Ta14Nb8HgBi4 in P4/mmm by r2SCAN meta-GGA => net magnetization 0.0 μ_B/atom
CuSrLiF6 in P312, +2.25% uniaxial strain parallel to [1-100] by PBEsol+SOC => net magnetization 0.2 μ_B/atom
SrK6Br8 in Fm-3m by r2SCAN meta-GGA => net magnetization 0.0 μ_B/atom
MnMg30BaO32 in P4/mmm by r2SCAN+U => net magnetization 0.1 μ_B/atom
MoCoF7 in P2_1/c by r2SCAN+U+rVV10 => net magnetization 0.0 μ_B/atom
MnLa7Br12 in P-1 by r2SCAN+rVV10 => net magnetization 0.0 μ_B/atom
YNi6Zn6 in Immm by revTPSS => net magnetization 0.0 μ_B/atom
TaSe in R-3m by r2SCAN+rVV10 => net magnetization 0.0 μ_B/atom
Fe3ScSi2 in P6/mmm by r2SCAN meta-GGA => net magnetization 0.0 μ_B/atom
Co6NbTi5 in Immm by r2SCAN meta-GGA => net magnetization 0.5 μ_B/atom
pyroxene MnSrGe2O6 by r2SCAN+U => net magnetization 0.0 μ_B/atom
Cu3Se2O6Cl2 in P-1 by r2SCAN meta-GGA => net magnetization 0.0 μ_B/atom
InMnRh2 in P4/mmm, parallel spin configuration by r2SCAN meta-GGA => net magnetization 1.2 μ_B/atom
Sc4HfTiIn6 in I4/mmm by optB86b-vdW => net magnetization 0.0 μ_B/atom